Calculated properties

| compound | space group | functional | remark | result |
|---|---|---|---|---|
| Ba3Pt8Ag | R3m | r2SCAN | - | volume of the unit cell (hexagonal axes, 36 atoms) 729.4 Å³ |
| BaLaCuS3 | Pnma, #62 | r2SCAN+rVV10 | - | volume of the conventional unit cell (24 atoms) 623.0 Å³ |
| CuPt-ordered Ga2AsSb | R3m | PBE | - | unit-cell volume (hexagonal axes) 326.4 Å³; number of atoms in the cell 12; volume per atom 27.20 Å³ |
| Cd2(SeO4)(OH)2 | C2/c, #15 | r2SCAN | - | cell volume 550.0 Å³; number of formula units Z 4; volume per atom 12.50 Å³ |
| AgBS2 | I-42d | PBE | - | conventional cell volume (16 atoms) 261.8 Å³ |
| LiFe2F6 | P42nm | r2SCAN+U | - | volume of the unit cell 202.1 Å³; number of formula units Z 2 |
| Y2CN2O2 | P-3m1, #164 | r2SCAN | - | volume of the unit cell (7 atoms) 97.39 Å³ |
| Ag2MnSiSe4 | I-4, #82 | r2SCAN | - | unit cell volume 396.5 Å³; number of atoms in the cell 16 |
| ordered Hg0.5Zn0.5Se0.125S0.375Te0.5 | Pm, #6 | Stillinger-Weber (force field) | - | conventional cell volume (16 atoms) 420.5 Å³ |
| Hf3Cu4Si2 | P-62m, #189 | r2SCAN | - | unit cell volume (9 atoms) 134.5 Å³ |
| K4Zn3SnF12 | Im-3m, #229 | r2SCAN | - | unit cell volume 595.2 Å³; number of formula units Z 2 |
| NaLiSbNbO6 | R3, #146 | PBE | - | conventional cell volume (hexagonal axes, Z = 3) 344.7 Å³; volume per atom 11.49 Å³ |
| Bi3Sb2Te2 | C2/m, #12 | PBEsol | - | cell volume (Z = 2) 474.6 Å³ |
| Ag6STeBr2 | C2, #5 | PET-MAD-S 1.6 (machine-learned potential) | doubtful: it relaxed to a cell whose proportions differ from the given one's by over 8% | volume of the conventional unit cell 490.8 Å³; number of formula units Z 2 |
| TiTaRu2 | Cmcm, #63 | HISS | - | unit cell volume (Z = 4) 236.7 Å³ |
| rock-salt ScS | Fm-3m | LDA | - | unit cell volume 132.4 Å³; number of atoms in the cell 8 |
| V15AgC8 | Cm, #8 | r2SCAN | - | unit cell volume 526.6 Å³; number of formula units Z 2; volume per atom 10.97 Å³ |
| SrPtAs | P6_3/mmc, #194 | HSE06 | - | cell volume V (6 atoms) 142.1 Å³; volume per atom 23.68 Å³ |
| RbIn3Te4 | P4/mcc, #124 | r2SCAN+rVV10 | - | volume of the unit cell (Z = 2) 542.6 Å³; volume per atom 33.91 Å³ |
| MgCr2O4 | Fd-3m | PBEsol | not the ground state | cell volume (Z = 8) 577.6 Å³ |
| K3Cl2Br | P-3m1 | r2SCAN | - | conventional cell volume 196.1 Å³; number of formula units Z 1; volume per atom 32.68 Å³ |
| Na2SrSe2 | P-3m1 | HSE06 | - | unit cell volume 139.2 Å³; number of formula units Z 1 |
| CdCl2-type NiI2 | - | rVV10 | - | volume of the conventional unit cell (hexagonal axes) 266.2 Å³; number of formula units Z 3; volume per atom 29.58 Å³ |
| 2H-GaAs | - | LDA | - | volume of the unit cell 88.36 Å³; number of formula units Z 2; volume per atom 22.09 Å³ |
| CaWO4 | I4_1/a, #88 | MACE-MPA-0 (machine-learned potential) | - | unit-cell volume 328.9 Å³; number of atoms in the cell 24 |
| h-GaTe | - | r2SCAN+rVV10 | - | unit-cell volume 243.4 Å³; number of formula units Z 4 |
| Fe6NiPtN2 | I4/mmm, #139 | SevenNet-l3i5 (machine-learned potential) | - | volume of the conventional unit cell (Z = 2) 224.0 Å³ |
| C8H13ClN2O4Pd | P2_1/m, #11 | r2SCAN+rVV10 | - | cell volume V (Z = 2) 602.0 Å³ |
| Mg3MoO6 | C2/m, #12 | PBEsol | - | volume of the unit cell (Z = 2) 210.7 Å³ |
| Mg3ZnTe4 | R-3m | r2SCAN | - | conventional cell volume (hexagonal axes) 615.9 Å³; number of formula units Z 3 |
| Mo2S2SeTe | P3m1, #156 | rVV10 | - | unit-cell volume 126.6 Å³; number of formula units Z 1 |
| Ag2BaSiSe4 | I222, #23 | r2SCAN | - | conventional cell volume (Z = 2) 424.2 Å³ |